crystal  space group  method  refractive index at 589 nm in a direction 31° from the a axis  n at 589 nm along the indicatrix axis 56° from the crystallographic c axis  refractive index along the b axis at 589 nm
monoclinic Cs₂CaSn₂S₄  C2/m  r2SCAN+rVV10 shifted to the HSE06 gap  2.53  2.72  2.73